Task: estimate the r2SCAN meta-GGA result for CuSmSrS₃ in Pnma.
Answer: average QTAIM atomic volume of Sr 18.8 Å^3, average QTAIM atomic volume of Sm 17.3 Å^3, average QTAIM atomic volume of Cu 13.5 Å^3 and average QTAIM atomic volume of S 28.6 Å^3

Q: What does DFT (PBEsol) give for AgZn₇La₂ in Amm2?
A: The DOS near E_F (about ±0.4 eV) is 0.640 states/eV per atom.

Task: estimate the r2SCAN+rVV10 with HSE06 band edges result for Sn on As's site in LaAs2 in P21/c (site 4e at 0.28 0.62 0.45, in the growth that favours it most).
Answer: formation energy at the VBM for charge state +1 1.44 eV, formation energy at the VBM for charge state 0 1.22 eV and formation energy at the VBM for charge state -1 1.38 eV

Task: estimate the r2SCAN meta-GGA result for Pt₂SbAs in P3m1.
Answer: N(E_F) 0.37 per eV per atom